- RbBe2Cl5 (rubidium beryllium chloride) in P31m: GGA-PBE net moment 0.00 μB/formula unit
- RbLuS2 (rubidium lutetium sulfide) in R-3m: GGA-PBE magnetic moment 0.00 μB/formula unit
- intermetallic TiTaFeCo in F-43m: DFT-LDA (remark: another spin order may be lower) net magnetic moment 1.23 μB per formula unit
- intermetallic FeZn in P4/nmm: r²SCAN total magnetic moment per formula unit 0.00 μB
- MnFeAlS4 (manganese iron aluminum sulfide) in P4122: r²SCAN magnetic moment 0.00 μB/formula unit
- intermetallic Ni2PtFe in P4/mmm: r²SCAN net moment per formula unit 5.31 μB
- LiBS2 in I-42d: r²SCAN M_tot 0.00 μB per formula unit
- Mn3Ge in Pmmn: r²SCAN total magnetic moment 2.62 μB per formula unit
- LuTiO3 in Pnma: r2SCAN+rVV10 total spin moment 1.0 μB/formula unit
- Ba5Ru2O9(O2) in C2/c: r²SCAN total magnetic moment 0.00 μB/formula unit
- KNa2AlV2O8 in P-3m1: r²SCAN net magnetic moment 0.00 μB/formula unit
- intermetallic Cs2PtHg in P-3m1: r²SCAN net magnetic moment 0.00 μB per formula unit
- intermetallic IrCo6Ni5 in Cmmm: HSE magnetic moment 16.51 μB/formula unit
- SmCuGe (samarium copper germanide) in Cmcm: GGA-PBEsol M_tot 0.00 μB per formula unit
- CdCr2Se4 spinel: revPBE total magnetic moment 6.00 μB per formula unit
- AgMnF6 (silver manganese fluoride) in P-1: r2SCAN+U total spin moment per formula unit 2.0 μB
- anti-CdI2-type Ti2O in P-3m1: GGA-PBE total spin moment 0.00 μB/formula unit
- LiAuI4 (lithium gold iodide) in Pc: optB86b-vdW total magnetic moment per formula unit 0.00 μB
- Cu2CoSiS4 in I-42m: optB88-vdW total spin moment 0.00 μB/formula unit
- L12 PdFe3 in Pm-3m: DFT-LDA magnetic moment per formula unit 7.89 μB
- NaSbTeSe in R3m: r2SCAN+rVV10 magnetic moment 0.00 μB/formula unit
- intermetallic TaTiCo6 in Pmm2: r²SCAN (remark: doubtful; another spin order may be lower) total magnetic moment 7.03 μB/formula unit
- Ag2HgSnSe4 in I-42m: r2SCAN+rVV10 total magnetic moment per formula unit 0.00 μB
- Ba3SbBO3 in P63/mmc: GGA-PBE magnetic moment per formula unit 0.00 μB
- CaYZnSbO6 in Pc: r2SCAN+rVV10 magnetic moment 0.00 μB/formula unit
- Mn2Cu2AsP in C222: r²SCAN total magnetic moment per formula unit 0.00 μB
- YPd2Be2 in I4/mmm: r²SCAN total magnetic moment 0.00 μB per formula unit
- GdNb3Te6 (gadolinium niobium telluride) in Cm: r²SCAN (remark: the magnetic order is undecided) total magnetic moment per formula unit 0.00 μB
- SiOBr2 in I-4: r²SCAN total magnetic moment 0.00 μB/formula unit
- Cr6PAs5 in R32: r²SCAN (remark: another spin order may be lower) net magnetic moment 15.96 μB per formula unit
- intermetallic Ca3Pd3Al in Cmcm: r²SCAN net magnetic moment 0.00 μB per formula unit
- chalcopyrite BeGeAs2: r²SCAN total spin moment 0.00 μB per formula unit